C20H24CuN2O4 [P-1] by r²SCAN+rVV10 => average volume per atom 8 A^3/atom